Simulation summary

La2PdCuGe4 (Amm2, orthorhombic) by r2SCAN → root mean square Fermi speed 0.51 ×10⁶ m/s, coupling weighted logarithmic mean phonon energy 12 meV, coupling weighted root mean square phonon energy 14 meV, lambda times mean square phonon energy 92 meV², phonon energy below which half of lambda lies 11 meV, highest phonon energy 29 meV
Sc4S3 (Cmmm, orthorhombic) by r2SCAN → root mean square Fermi speed 0.35 ×10⁶ m/s, coupling weighted logarithmic mean phonon energy 21 meV, coupling weighted root mean square phonon energy 25 meV, lambda times mean square phonon energy 220 meV², phonon energy below which half of lambda lies 21 meV, highest phonon energy 47 meV
Y3In5 (Cmcm, orthorhombic) by r2SCAN → root mean square Fermi speed 0.47 ×10⁶ m/s, coupling weighted logarithmic mean phonon energy 10 meV, coupling weighted root mean square phonon energy 13 meV, lambda times mean square phonon energy 60 meV², phonon energy below which half of lambda lies 11 meV, highest phonon energy 22 meV